First-principles data

Calculations on TbAg2Si2 (I4/mmm) with DFT (r2SCAN) yield a distance to the convex hull of 0.0 meV atom⁻¹, a N(EF) of 0.19 per eV per atom, an unrenormalized Sommerfeld coefficient γ0 of 2.25 mJ/(mol K²) and a density of 7.79 g cm⁻³. With DFT (r2SCAN), we obtain for B10 La2 O19 Y1 (C2) a distance to the convex hull of 66 meV atom⁻¹, an E_coh per atom of 6.87 eV per atom, a N(EF) of 0.18 per eV per atom, an unrenormalized Sommerfeld coefficient γ0 of 14.1 mJ/(mol K²) and a density of 3.88 g cm⁻³. Calculations on the zirconium aluminum carbide Zr4AlC2 (Cmcm) with DFT (r2SCAN) yield a distance to the convex hull of 62 meV atom⁻¹, an E_coh per atom of 6.67 eV per atom, a N(EF) of 0.45 per eV per atom, an unrenormalized Sommerfeld coefficient γ0 of 7.49 mJ/(mol K²) and a density of 5.89 g cm⁻³. With DFT (r2SCAN), we obtain for the Ba-Sr-Al compound BaSr2Al5 (P6_3/mmc) a distance to the convex hull of 0.0 meV atom⁻¹, an E_coh per atom of 3.26 eV per atom, a N(EF) of 0.39 per eV per atom, an unrenormalized Sommerfeld coefficient γ0 of 7.28 mJ/(mol K²) and a density of 3.41 g cm⁻³.